Compound, Space group, Case, Theory, Surface electron affinity χ [eV]
Y4Zr3O12(001) surface, "P-1, no. 2", "outermost layer 2 O, subsurface Zr, from the bulk band edges", r2SCAN meta-GGA, 2.2
CaPtAs, Pmc21, "(110) surface, 11.7 Å film", r²SCAN+rVV10+SOC, 3.6
FeAlF5(010) surface, "Immm, no. 71", "outermost layer F, subsurface FeAlF3, from the bulk band edges", r²SCAN+U, 2.9
Bi2S2Te, "R-3m, no. 166", "isolated sheet, 1-layer-thick film", PBEsol+D3(BJ), 4.9
Ir2S3, Pbcn, "(010) surface, ending in S over 2 S, from the bulk band edges", r2SCAN meta-GGA, 4.8
layered perovskite K2MnF4(101) surface, -, "outermost layer a half layer of F, subsurface K, from the bulk band edges", r²SCAN+U, 0.6
RbBaPS4(100) surface, "Pnma, no. 62", "outermost layer RbS2, subsurface Ba, from the bulk band edges", r²SCAN+rVV10, 2.3
ZnBe3O4, I-42m, "(103) surface, ending in half a plane of O over Be, from the bulk band edges", r2SCAN meta-GGA, 2.0
YCu2O4, C2/c, "(111) surface, ending in O over YO, from the bulk band edges", r2SCAN meta-GGA, 4.8
BaIn2P2(10-10) surface, "P63/mmc, no. 194", "outermost layer In (out of InP), subsurface P (out of InP) and Ba, from the bulk band edges", r²SCAN+rVV10, 2.1
Ba2AlSbO6(100) surface, "Fm-3m, no. 225", "outermost layer AlSbO4, subsurface Ba2O2, from the bulk band edges", HSE06 hybrid DFT, 4.0
Al6Ge5, R-3c, "(0001) surface, ending in Ge over 3 Al, from the bulk band edges", HSE06 hybrid DFT, 4.3